Simulation summary

InAg2 (P6_3/mmc) | r2SCAN meta-GGA | volume of the unit cell (6 atoms) 114.6 Å³
CuAl4InO8 (R3m) | HSE06 hybrid DFT | unit cell volume (hexagonal axes) 418.7 Å³ | number of formula units Z 3